Simulation summary

Formula	Space group	Theory	Result
Ti3CuAl2	P2/m	MACE-MPA-0 (machine-learned potential)	unit cell volume 186.8 Å³; number of formula units Z 2; volume per atom 15.57 Å³
Ta3InB3	Cmcm	r²SCAN	unit cell volume 372.4 Å³; number of formula units Z 4; volume per atom 13.30 Å³
K3RbZnP2	R3m	r²SCAN	unit cell volume (hexagonal axes, Z = 3) 741.8 Å³
IrSn4	Ccce	SevenNet-0 (machine-learned potential)	unit cell volume (20 atoms) 480.0 Å³
Rb3Np2HfS6	C2/m	r²SCAN+rVV10	unit cell volume (24 atoms) 633.4 Å³
B2 AlNi	Pm-3m	r²SCAN	unit cell volume (Z = 1) 23.47 Å³
AlSb	P4_2/mnm	PET-OMat-S (machine-learned potential)	unit cell volume (Z = 4) 254.9 Å³
CsGaCdBr6	P312	r²SCAN	unit cell volume (Z = 1) 340.0 Å³; volume per atom 37.78 Å³
RbAs	P2_12_12_1	HSEsol	unit cell volume (16 atoms) 539.7 Å³; volume per atom 33.73 Å³
ZnSiN2	R-3m	GGA-PBE	unit cell volume (hexagonal axes) 105.7 Å³; number of atoms in the cell 12
LaMg3	Fm-3m	r²SCAN	unit cell volume (Z = 4) 422.1 Å³
Y4SeS4	C2/m	r²SCAN	unit cell volume (Z = 2) 438.4 Å³; volume per atom 24.35 Å³